First-principles data

* Pd2 Rh1 Sc5 (space group No. 55): r²SCAN average QTAIM atomic volume of Sc 12.2 Å3, average QTAIM atomic volume of Rh 33.0 Å3, average QTAIM atomic volume of Pd 30.4 Å3
* Fe3 Ir1 Pt4 (space group No. 51): r²SCAN average QTAIM atomic volume of Fe 10.0 Å3, average QTAIM atomic volume of Ir 15.7 Å3, average QTAIM atomic volume of Pt 16.9 Å3
* Ag1 La2 Sn4 Zn3 (space group No. 115): r²SCAN average QTAIM atomic volume of La 25.1 Å3, average QTAIM atomic volume of Ag 22.5 Å3, average QTAIM atomic volume of Zn 18.0 Å3, average QTAIM atomic volume of Sn 27.9 Å3
* Pt3 Tl2 (space group No. 194): r²SCAN average QTAIM atomic volume of Pt 18.7 Å3, average QTAIM atomic volume of Tl 21.1 Å3
* Ge2 Pd2 Pt3 (space group No. 12): r²SCAN average QTAIM atomic volume of Pd 16.1 Å3, average QTAIM atomic volume of Pt 17.8 Å3, average QTAIM atomic volume of Ge 11.7 Å3
* Co1 Mn1 Y1 (space group No. 74): r²SCAN average QTAIM atomic volume of Y 15.7 Å3, average QTAIM atomic volume of Mn 17.1 Å3, average QTAIM atomic volume of Co 18.4 Å3
* Ba3 Pd4 Sn2 (space group No. 12): r²SCAN average QTAIM atomic volume of Ba 28.5 Å3, average QTAIM atomic volume of Pd 25.3 Å3, average QTAIM atomic volume of Sn 29.5 Å3
* Cs1 F4 In1 (space group No. 57): r²SCAN average QTAIM atomic volume of Cs 34.7 Å3, average QTAIM atomic volume of In 11.3 Å3, average QTAIM atomic volume of F 16.4 Å3
* Hf4 P1 Se5 (space group No. 12): r²SCAN average QTAIM atomic volume of Hf 13.4 Å3, average QTAIM atomic volume of P 22.8 Å3, average QTAIM atomic volume of Se 29.6 Å3
* NaNO (space group P21/c): r²SCAN average QTAIM atomic volume of Na 8.3 Å3, average QTAIM atomic volume of N 11.5 Å3, average QTAIM atomic volume of O 14.9 Å3
* Cu1 La1 Ni1 P2 (space group No. 119): r²SCAN average QTAIM atomic volume of La 20.8 Å3, average QTAIM atomic volume of Ni 12.1 Å3, average QTAIM atomic volume of Cu 11.6 Å3, average QTAIM atomic volume of P 19.0 Å3
* Pt3 Tm1 (space group No. 221): r²SCAN average QTAIM atomic volume of Tm 12.1 Å3, average QTAIM atomic volume of Pt 18.2 Å3
* Bi1 Ca1 O3 (space group No. 62): r²SCAN average QTAIM atomic volume of Ca 11.5 Å3, average QTAIM atomic volume of Bi 17.4 Å3, average QTAIM atomic volume of O 15.1 Å3
* K2PdAs2Se6 (space group P-3): r²SCAN+rVV10 average QTAIM atomic volume of K 21.5 Å3, average QTAIM atomic volume of Pd 15.6 Å3, average QTAIM atomic volume of As 20.8 Å3, average QTAIM atomic volume of Se 32.2 Å3
* O3-NaTiS2: r²SCAN average QTAIM atomic volume of Na 8.7 Å3, average QTAIM atomic volume of Ti 9.7 Å3, average QTAIM atomic volume of S 27.5 Å3
* O3 V1 (space group No. 12): r²SCAN+rVV10 average QTAIM atomic volume of V 6.8 Å3, average QTAIM atomic volume of O 14.9 Å3
* L21 Ir2MnGa: r²SCAN average QTAIM atomic volume of Ir 18.1 Å3, average QTAIM atomic volume of Mn 9.2 Å3, average QTAIM atomic volume of Ga 10.0 Å3
* Cr2 Pa1 Se6 Tl3 (space group No. 12): r²SCAN+rVV10 average QTAIM atomic volume of Tl 29.6 Å3, average QTAIM atomic volume of Cr 11.8 Å3, average QTAIM atomic volume of Pa 20.1 Å3, average QTAIM atomic volume of Se 28.7 Å3
* K2 Np1 Se4 Y1 (space group No. 10): r²SCAN+rVV10 average QTAIM atomic volume of K 21.3 Å3, average QTAIM atomic volume of Y 15.5 Å3, average QTAIM atomic volume of Np 22.2 Å3, average QTAIM atomic volume of Se 38.8 Å3
* Al2 Au1 Pd6 (space group No. 12): r²SCAN average QTAIM atomic volume of Pd 16.8 Å3, average QTAIM atomic volume of Au 18.8 Å3, average QTAIM atomic volume of Al 7.2 Å3
* Mg3 Pt1 Zn1 (space group No. 59): r²SCAN average QTAIM atomic volume of Mg 7.1 Å3, average QTAIM atomic volume of Pt 39.9 Å3, average QTAIM atomic volume of Zn 31.0 Å3
* C5H4Cl2N2O (space group No. 33): r²SCAN+rVV10 average QTAIM atomic volume of C 7.9 Å3, average QTAIM atomic volume of H 6.4 Å3, average QTAIM atomic volume of O 12.7 Å3, average QTAIM atomic volume of N 16.3 Å3, average QTAIM atomic volume of Cl 28.1 Å3
* Br2 I4 Tl2 V1 (space group No. 12): r²SCAN+U+rVV10 average QTAIM atomic volume of Tl 32.3 Å3, average QTAIM atomic volume of V 10.4 Å3, average QTAIM atomic volume of I 41.0 Å3, average QTAIM atomic volume of Br 32.6 Å3
* C18H10Ca2CuO14 (space group No. 2): r²SCAN+rVV10 average QTAIM atomic volume of Ca 12.1 Å3, average QTAIM atomic volume of Cu 11.0 Å3, average QTAIM atomic volume of H 4.5 Å3, average QTAIM atomic volume of C 7.8 Å3, average QTAIM atomic volume of O 16.4 Å3
* Pd1 Rh3 Sb2 (space group No. 26): r²SCAN average QTAIM atomic volume of Rh 16.6 Å3, average QTAIM atomic volume of Pd 16.5 Å3, average QTAIM atomic volume of Sb 16.4 Å3
* Li2 Pa1 Se4 Ti1 (space group No. 10): r²SCAN average QTAIM atomic volume of Li 3.9 Å3, average QTAIM atomic volume of Pa 20.8 Å3, average QTAIM atomic volume of Ti 12.2 Å3, average QTAIM atomic volume of Se 32.8 Å3
* F1 H1 I1 K1 (space group No. 8): r²SCAN+rVV10 average QTAIM atomic volume of K 21.2 Å3, average QTAIM atomic volume of H 1.8 Å3, average QTAIM atomic volume of I 54.8 Å3, average QTAIM atomic volume of F 17.4 Å3
* In3 Ni5 (space group No. 65): r²SCAN average QTAIM atomic volume of Ni 13.0 Å3, average QTAIM atomic volume of In 15.4 Å3
* Au2 Ga4 La3 (space group No. 12): r²SCAN average QTAIM atomic volume of La 22.5 Å3, average QTAIM atomic volume of Au 28.6 Å3, average QTAIM atomic volume of Ga 21.7 Å3
* Ba1 Pt1 Si1 Sn2 (space group No. 107): r²SCAN average QTAIM atomic volume of Ba 25.5 Å3, average QTAIM atomic volume of Pt 27.5 Å3, average QTAIM atomic volume of Sn 23.9 Å3, average QTAIM atomic volume of Si 21.4 Å3
* Ga2 Pt1 Zr2 (space group No. 127): r²SCAN average QTAIM atomic volume of Zr 15.1 Å3, average QTAIM atomic volume of Pt 25.4 Å3, average QTAIM atomic volume of Ga 16.7 Å3
* Au1 Pd9 Sn2 (space group No. 123): r²SCAN average QTAIM atomic volume of Pd 15.8 Å3, average QTAIM atomic volume of Au 17.6 Å3, average QTAIM atomic volume of Sn 15.3 Å3